DFT results

ZrGeSi (Cmcm), reaction: uptake_O2 by the RPA on a reaction (on r2SCAN's orbitals, with some energies from r2SCAN) (remark: from its rivals) → −ΔE_RPA for O2 uptake 9.29 eV per molecule